* NbTl2CsTe4 in No. 121: GGA-PBEsol E_f -0.4 eV per atom
* Cm3SbO7 in No. 63, 121Sb Mössbauer spectrum: r²SCAN Sb isomer shift δ (vs. InSb) 7.69 mm/s, eQV_zz(Sb) -5.93 mm/s, EFG Vzz (Sb) 13.5 ×10²¹ V/m², (Vxx − Vyy)/Vzz at the Sb site 0.30
* In2Ga3NAs4 in R3m, +1% biaxial strain in the (0001) plane: r²SCAN perpendicular strain ε⊥ along the (0001) normal -0.483 %
* BiAc3Rb4S8 in No. 166: r2SCAN+rVV10 E_hull 7 meV atom⁻¹, energy of cohesion 4.49 eV per atom, theoretical density 4.91 g/cm^3, formation enthalpy with spin-orbit coupling -1.841 eV per atom
* SnZrSe4, nanosheet, +0.5% biaxial strain in its plane: r2SCAN+rVV10 workfunction 6.2 eV
* TiHfGe in No. 46: LDA E_f -0.7 eV per atom
* Mg2Ca5Sr4 in No. 10: r²SCAN energy of cohesion 1.86 eV per atom, theoretical density 2.04 g/cm^3
* C10H18Br2N4S2Sn in No. 2, -1.2% uniaxial strain along [010]: rVV10 uniaxial stress (tension positive) -0.417 GPa